{"formula": "Cs2Al2As2O7", "sg": "Imm2", "xc": "MACE-MPA-0 (machine-learned potential)", "conventional cell volume [Å³]": 510.5, "number of atoms in the cell": 26}
{"formula": "quartz-type germanium(IV) oxide", "xc": "MACE-MPA-0 (machine-learned potential)", "conventional cell volume [Å³]": 129.3, "number of formula units Z": 3, "volume per atom [Å³]": 14.37}
{"formula": "hcp Al", "sg": "P63/mmc", "xc": "HSE06 hybrid DFT", "conventional cell volume [Å³]": 32.82, "number of atoms in the cell": 2}
{"formula": "In2SbP", "sg": "P-4m2", "xc": "PET-OMAD-S (machine-learned potential)", "conventional cell volume [Å³]": 118.9, "number of formula units Z": 1, "volume per atom [Å³]": 29.71}
{"formula": "B2 ScCu", "sg": "Pm-3m", "xc": "r2SCAN meta-GGA", "conventional cell volume [Å³]": 34.06, "number of formula units Z": 1}
{"formula": "RhAl (rhodium aluminide)", "sg": "P2_13", "xc": "CHGNet 0.3.0 (machine-learned potential)", "conventional cell volume [Å³]": 111.6, "number of atoms in the cell": 8}
{"formula": "CsRb2Hf3Ge3TaO16", "sg": "Cmc21", "xc": "r2SCANh", "conventional cell volume [Å³]": 2182, "number of atoms in the cell": 104}
{"formula": "Fr2CdH4", "sg": "I4/mmm", "xc": "SOGGA", "conventional cell volume (14 atoms) [Å³]": 277.8}
{"formula": "MoPd5", "sg": "P-62m", "xc": "r2SCAN+SOC", "conventional cell volume (Z = 1) [Å³]": 89.03, "volume per atom [Å³]": 14.84}
{"formula": "zinc-blende vanadium monoarsenide", "xc": "r2SCAN+rVV10", "conventional cell volume (8 atoms) [Å³]": 181.0}
{"formula": "CdHg4S5", "sg": "R3m", "xc": "DFT (PBE)", "conventional cell volume (hexagonal axes, 30 atoms) [Å³]": 809.9, "volume per atom [Å³]": 27.00}
{"formula": "Ba2Mg2P2O", "sg": "I4/mmm", "xc": "r2SCAN meta-GGA", "conventional cell volume (Z = 2) [Å³]": 313.1}
{"formula": "LaCrO3 (lanthanum orthochromite)", "sg": "R-3c", "xc": "DFT (PBEsol)", "remark": "not the ground state", "conventional cell volume (hexagonal axes, Z = 6) [Å³]": 345.2}
{"formula": "Mn2GeI6", "sg": "P-31m", "xc": "r2SCAN+U+rVV10", "conventional cell volume [Å³]": 310.8, "number of atoms in the cell": 9}
{"formula": "BaIr", "sg": "R-3m", "xc": "PET-OMat-S (machine-learned potential)", "conventional cell volume (hexagonal axes, 12 atoms) [Å³]": 466.3, "volume per atom [Å³]": 38.86}
{"formula": "TlGa2F7", "sg": "I4/mmm", "xc": "r2SCAN meta-GGA", "conventional cell volume (20 atoms) [Å³]": 246.8, "volume per atom [Å³]": 12.34}